First-principles data

formula, symmetry, theory, remark, result
TiMn2Ga5, I4/mmm, PBEsol+SOC, -, magnetic moment per formula unit 4.72 μB
Mg3Mn2In, #227, DFT (PBE), another spin order may be lower, total magnetic moment 6.88 μB per formula unit
Fe2Pd2NiPt5, #1, r2SCAN meta-GGA, another spin order may be lower, magnetic moment 9.93 μB/formula unit
NiPd4Ag, #123, r2SCAN meta-GGA, -, magnetic moment 1.8 μB/formula unit